YSiTe3 (P-31m, no. 162); r2SCAN+rVV10; unit cell volume (Z = 2): 333.4 Å³
CaPtBi2 (P-6m2, no. 187); GGA-PBEsol; cell volume V: 111.7 Å³; number of formula units Z: 1